DFT results

r2SCAN+rVV10 gives Al₃O₆Rh in R3̄ (no spin) a density of 5.17 g/cm³ and an atomization energy per atom of 6.13 eV per atom.

r2SCAN meta-GGA predicts that Ac3FeSb6 in C222 has a density of 7.61 g/cm³, an E_compound − E_competing phases of 57 meV per atom, an atomization energy per atom of 3.90 eV per atom and a D(EF) of 0.34 per eV per atom.

r2SCAN meta-GGA predicts that F₆KPa in Cmme has a density of 4.75 g/cm³, an E_compound − E_competing phases of -35 meV per atom and an atomization energy per atom of 5.46 eV per atom.

r2SCAN meta-GGA predicts that As₂Cu₂Sr in I4/mmm has a density of 6.31 g/cm³, an E_compound − E_competing phases of 191 meV per atom, an atomization energy per atom of 3.48 eV per atom and a D(EF) of 0.39 per eV per atom.

r2SCAN meta-GGA predicts that As₄Fe₆Ge₂Na₅ in Cm has a density of 4.41 g/cm³, an E_compound − E_competing phases of 112 meV per atom, an atomization energy per atom of 3.32 eV per atom and a D(EF) of 0.22 per eV per atom.

r2SCAN+rVV10 predicts that Ba3Ni4C16 in Fmmm has a density of 4.25 g/cm³, an E_compound − E_competing phases of 89 meV per atom, an atomization energy per atom of 6.55 eV per atom and a D(EF) of 0.39 per eV per atom.

r2SCAN meta-GGA gives LuAuSi in P-6m2 a density of 11.66 g/cm³, an atomization energy per atom of 4.96 eV per atom and a D(EF) of 0.14 per eV per atom.

r2SCAN meta-GGA gives Fe₂LiP₂ in I4/mmm a density of 4.76 g/cm³, an E_compound − E_competing phases of 66 meV per atom, an atomization energy per atom of 4.01 eV per atom and a D(EF) of 0.33 per eV per atom.

r2SCAN meta-GGA gives orthorhombic BaCu₂S₂ a density of 5.67 g/cm³, an E_compound − E_competing phases of 3 meV per atom and an atomization energy per atom of 4.27 eV per atom.

r2SCAN+rVV10 gives AlHS₂ in Cmc2₁ a density of 2.21 g/cm³, an E_compound − E_competing phases of 15 meV per atom and an atomization energy per atom of 3.90 eV per atom.

r2SCAN meta-GGA predicts that LuCl3 in C2/m has a density of 3.86 g/cm³, an E_compound − E_competing phases of -1145 meV per atom and an atomization energy per atom of 4.62 eV per atom. As measured, it has a density of 3.98 g/cm³ (given as specific gravity).

r2SCAN meta-GGA predicts that BaFeKMnS₄ in C2 has a density of 3.46 g/cm³ and an atomization energy per atom of 4.24 eV per atom.